Simulation summary

- PtCu6Ga2 in C2/c: r2SCAN meta-GGA electronic DOS at the Fermi energy 0.30 per eV per atom